First-principles data

formula; symmetry; case; theory; result
BiZn2VO6; P-1; (001) surface, ending in O (out of VO2) over VO (out of VO2) and O; r²SCAN; outward relaxation of surface O atoms relative to the slab center -0.44 Å
Sr4Ga(CN2)N3; P2_1/c; (001) surface plane, terminated by half a layer of Sr, with half a layer of Sr, N, 2 N, Sr, SrGaCN, N, N, SrGaCN, Sr, 2 N, N and 2 Sr beneath; r²SCAN; outward relaxation of surface Sr atoms relative to the slab center -0.34 Å
TiSnO4; Cmmm; (100) surface plane, O-terminated, with TiSnO2 beneath; r²SCAN; outward relaxation of surface O atoms relative to the slab center 0.07 Å
CaLaSn; I4/mmm; (001) surface plane, La-terminated, with Sn beneath; r²SCAN; outward relaxation of surface La atoms relative to the slab center -0.10 Å
CaAu2Ge2; I4/mmm; (101) surface plane, terminated by half a layer of Ca, with Au beneath; r²SCAN; outward relaxation of surface Ca atoms relative to the slab center -0.41 Å
GdIr2; Fd-3m; (110) surface, ending in half a plane of Ir over GdIr; r²SCAN; outward relaxation of surface Ir atoms relative to the slab center -0.27 Å
LaIr3Ge2; P6/mmm; (10-10) surface plane, terminated by half a layer of Ir, with Ge beneath; r²SCAN; outward relaxation of surface Ir atoms relative to the slab center -0.40 Å
Sr3CuFe2O8; Pmmm; (001) surface plane, terminated by half a layer of CuO, with O beneath; r²SCAN; "outward relaxation of surface Cu atoms relative to the slab center -0.04 Å; outward relaxation of surface O atoms relative to the slab center 0.05 Å"
Mn2Al13; P-1; (011) surface, ending in Al over 2 Al; r²SCAN; outward relaxation of surface Al atoms relative to the slab center -0.44 Å
La6P2Te3S; C2/m; (100) surface plane, La-terminated, with PTe, La, La and TeS beneath; r²SCAN+rVV10; outward relaxation of surface La atoms relative to the slab center -0.19 Å
zinc oxalate; P2_1/c; (011) surface plane, O-terminated, with O and C beneath; r²SCAN; outward relaxation of surface O atoms relative to the slab center -0.01 Å
In7Ga3; P-1; (1-20) surface plane, In7Ga3-terminated, with In7Ga3 beneath; r²SCAN; outward relaxation of surface Ga atoms relative to the slab center -0.16 Å
Y2Co3Si5; Ibam; (021) surface, ending in Y2Co3Si5 over Y2Co3Si5; r²SCAN; "outward relaxation of surface Si atoms relative to the slab center 0.08 Å; outward relaxation of surface Co atoms relative to the slab center -0.21 Å; outward relaxation of surface Y atoms relative to the slab center -0.04 Å"
Al2SnTe; I-42d; (101) surface, ending in half a plane of Al over Te; r²SCAN+rVV10; outward relaxation of surface Al atoms relative to the slab center -0.85 Å
Y2In; P6_3/mmc; (0001) surface plane, Y-terminated, with Y2In2 beneath; r²SCAN; outward relaxation of surface Y atoms relative to the slab center -0.05 Å
boron subphosphide; R-3m; (0001) surface plane, terminated by 3 B, with P, 3 B and 3 B beneath; r²SCAN; outward relaxation of surface B atoms relative to the slab center -0.17 Å